Calculated properties

HSE06 + spin-orbit coupling predicts that the InAs1−xSbx (x = 0.3125)/GaAs1−xSbx (x = 0.8125) heterojunction, strained to GaSb (001) has a calculated E_g(GaAs0.1875Sb0.8125) of 0.371 eV.